A15 Mo3Ge
functional: r2SCAN with the coupling to phonons
Sommerfeld constant from r2SCAN with any spin-orbit coupling correction included: 6.63 mJ/(mol K²)

Sr3Ir (Cmcm, no. 63)
functional: Eliashberg theory (on r2SCAN's linear response, with PBEsol's spin-orbit correction)
Sommerfeld constant from r2SCAN with any spin-orbit coupling correction included: 7.03 mJ/(mol K²)
superconducting transition temperature from anisotropic Eliashberg theory in r2SCAN, including any correction for spin-orbit coupling: 0.0 K
λ: 0.18
superconducting Tc within the isotropic approximation to Eliashberg theory: 0.0 K
electron–phonon coupling constant times mean square phonon energy (r2SCAN, including any spin–orbit correction): 16 meV²
α²F-weighted log-average phonon energy from r2SCAN, including any correction for SOC: 7.2 meV

MoAl12 (Im-3, no. 204)
functional: r2SCAN with the coupling to phonons
Sommerfeld constant from r2SCAN with any spin-orbit coupling correction included: 10.10 mJ/(mol K²)

Sc2Ni2Zn (Immm, no. 71)
functional: r2SCAN with the coupling to phonons
Sommerfeld constant from r2SCAN with any spin-orbit coupling correction included: 9.26 mJ/(mol K²)